DFT results

| Compound | Space group | Theory | Result |
|---|---|---|---|
| AlGaIn2SbAs3 | P1 | r2SCAN meta-GGA | unit cell volume 215.9 Å³; number of formula units Z 1; volume per atom 26.99 Å³ |
| AlGaIn2S6 | P-6m2 | SevenNet-0 (machine-learned potential) | unit cell volume (10 atoms) 215.7 Å³ |
| VTi2CN2 | P3m1 | PET-OMat-S (machine-learned potential) | unit cell volume (Z = 1) 56.91 Å³ |
| Nb2AlAsS4 | P-3m1 | DFT (PBE) | unit cell volume (8 atoms) 150.7 Å³ |
| In3Te2S | I4/mmm | r2SCAN meta-GGA | unit cell volume (12 atoms) 334.6 Å³; volume per atom 27.88 Å³ |
| Bi2GaZr3Ta2Hf | Amm2 | DFT-LDA | unit cell volume 369.7 Å³; number of formula units Z 2 |
| SnSi3 | R3m | GFN1-xTB (tight binding) | unit cell volume (hexagonal axes) 289.4 Å³; number of formula units Z 3; volume per atom 24.12 Å³ |
| Cs3OAt | P63/mmc | r2SCAN+rVV10 | unit cell volume (Z = 2) 403.2 Å³; volume per atom 40.32 Å³ |
| MgAl2Se4 | Fd-3m | r2SCAN+rVV10 | unit cell volume (56 atoms) 1234 Å³ |
| ordered W0.5Mo0.5O3 | P4/mmm | DFT (PBEsol) | unit cell volume (8 atoms) 109.6 Å³ |
| C13H14N2O2S | P21 | r2SCAN+rVV10 | unit cell volume (64 atoms) 600.3 Å³ |
| Bi3SnBa2 | Pnma | r2SCAN+rVV10 | unit cell volume 887.3 Å³; number of atoms in the cell 24 |
| Mo2WN3 | P-6m2 | DFT (PBEsol) | unit cell volume 59.76 Å³; number of atoms in the cell 6; volume per atom 9.960 Å³ |
| barium metaniobate (BaNb2O6) | Pbam | r2SCAN meta-GGA | unit cell volume 250.0 Å³; number of formula units Z 2 |
| In5NSb4 | R3m | PET-OMat-S (machine-learned potential) | unit cell volume (hexagonal axes, 30 atoms) 971.7 Å³ |
| Ni3Cl8 | P-3m1 | r2SCAN meta-GGA | unit cell volume (Z = 1) 254.3 Å³; volume per atom 23.12 Å³ |
| CuNi3S8 | R-3 | r2SCAN meta-GGA | unit cell volume (hexagonal axes, 36 atoms) 556.6 Å³ |
| aluminium antimonide (AlSb) | - | r2SCAN meta-GGA | unit cell volume (8 atoms) 236.4 Å³ |
| Al5N2PAs2 | R3m | r2SCAN meta-GGA | unit cell volume (hexagonal axes, Z = 3) 508.9 Å³ |
| nickel diselenide (NiSe2) | Pa-3 | DFT (PBEsol) | unit cell volume 198.4 Å³; number of formula units Z 4; volume per atom 16.53 Å³ |
| In3Ag2CuNi6 | P-6m2 | DFT (PBEsol) | unit cell volume (12 atoms) 185.4 Å³ |
| Hf2B3C | Imm2 | r2SCAN+SOC | unit cell volume 115.0 Å³; number of formula units Z 2; volume per atom 9.582 Å³ |
| C6H5O3N | P21 | r2SCAN+rVV10 | unit cell volume (Z = 2) 273.6 Å³ |
| Ni3Rh | I4/mmm | DFT (PBEsol) | unit cell volume (Z = 2) 90.39 Å³ |
| AlIn3P3Sb | Cm | r2SCAN meta-GGA | unit cell volume (16 atoms) 421.8 Å³ |
| nickel monosilicide (NiSi) | Pmmn | r2SCAN meta-GGA | unit cell volume 45.34 Å³; number of atoms in the cell 4; volume per atom 11.33 Å³ |
| FePdAs | P-62m | DFT (PBE) | unit cell volume 137.7 Å³; number of atoms in the cell 9 |
| orthorhombic CsPbBr3 | Pnma | r2SCAN+rVV10 | unit cell volume (Z = 4) 782.8 Å³ |
| Cs2EuO2 | P-3m1 | r2SCAN meta-GGA | unit cell volume 147.3 Å³; number of atoms in the cell 5 |
| TaSr2Na3O6 | C2/m | PBE0 | unit cell volume 344.4 Å³; number of formula units Z 2; volume per atom 14.35 Å³ |
| PdRhMg4Ge2 | P-6m2 | r2SCAN meta-GGA | unit cell volume 140.2 Å³; number of atoms in the cell 8 |
| Zn4Ir4Y3LaCa4 | C2 | DFT (PBEsol) | unit cell volume 721.6 Å³; number of formula units Z 2 |